Computed values

According to OFR2, dicalcium germanide (Ca2Ge) (No. 62) has a volume of the unit cell (12 atoms) of 325.8 Å³.
At the GGA-PBEsol level, CaRaSe2 (No. 166) shows a unit-cell volume (hexagonal axes) of 376.8 Å³, a number of atoms in the cell of 12 and a volume per atom of 31.40 Å³.
According to EAM (force field), Ti3ZrNi4 (No. 139) (remark: doubtful) has a unit cell volume (32 atoms) of 461.6 Å³.
At the r²SCAN level, KBa2V4Si2N11 (P4bm) shows a conventional cell volume (Z = 2) of 579.6 Å³.
At the revTPSS level, CsCaScF6 (P-6) shows a unit cell volume (Z = 1) of 125.6 Å³.
At the GGA-PBE level, ZnAl2GeN4 (Pm) shows a volume of the conventional unit cell of 90.20 Å³ and a number of formula units Z of 1.
According to GGA-PBEsol, NiAs-type palladium monotelluride has a unit cell volume (Z = 2) of 84.08 Å³.
According to GGA-PBEsol, Cr3V (No. 225) has a cell volume V (Z = 4) of 183.9 Å³.
According to PET-MAD-S 1.6 (machine-learned potential), PbLiSeI (No. 160) has a volume of the unit cell (hexagonal axes, 12 atoms) of 345.6 Å³.
At the r2SCAN+rVV10 level, C12H11NO3S2 (P-1) shows a unit cell volume of 563.2 Å³ and a number of formula units Z of 2.
According to GGA-PBE, Au2In (P63/mmc) has a unit cell volume of 118.2 Å³, a number of formula units Z of 2 and a volume per atom of 19.71 Å³.
At the r²SCAN level, YLuSb2 (No. 166) shows a conventional cell volume (hexagonal axes) of 347.6 Å³, a number of atoms in the cell of 12 and a volume per atom of 28.97 Å³.
At the AM05 level, Mg3Sc (No. 221) shows a volume of the conventional unit cell (4 atoms) of 90.40 Å³.
According to DFT-LDA, bcc cobalt metal has a cell volume of 20.44 Å³, a number of atoms in the cell of 2 and a volume per atom of 10.22 Å³.
According to GGA-PBE, TiZrO4 (P-4m2) has a volume of the unit cell of 65.19 Å³ and a number of atoms in the cell of 6.
According to r2SCAN+rVV10, BiAu3Sr2Rb2 (No. 166) has a unit cell volume (hexagonal axes) of 744.2 Å³, a number of formula units Z of 3 and a volume per atom of 31.01 Å³.
According to r²SCAN, Co2CaB2N (No. 139) has a volume of the unit cell (Z = 2) of 124.2 Å³.
At the PET-OMat-S (machine-learned potential) level, NbSiC2 (No. 160) shows a cell volume V (hexagonal axes) of 149.7 Å³ and a number of formula units Z of 3.
At the PET-MAD-S 1.6 (machine-learned potential) level, Zr2PdS6 (P-1) (remark: doubtful: it relaxed to a cell whose proportions differ from the given one's by over 8%) shows a conventional cell volume (9 atoms) of 201.5 Å³.
According to r²SCAN, TiYC2 (No. 194) has a unit-cell volume (8 atoms) of 103.2 Å³.
At the WC level, RhYF6 (No. 148) shows a cell volume (hexagonal axes, 24 atoms) of 378.5 Å³.
At the r²SCAN level, Ca2MgB12O21 (Pm) shows a unit cell volume of 579.6 Å³ and a number of atoms in the cell of 72.
According to r²SCAN, Ni2MgH4 (No. 139) has a unit cell volume of 102.1 Å³ and a number of atoms in the cell of 14.
According to HSE12, CaBa2Sb2 (No. 164) has a volume of the unit cell (Z = 1) of 204.9 Å³ and a volume per atom of 40.97 Å³.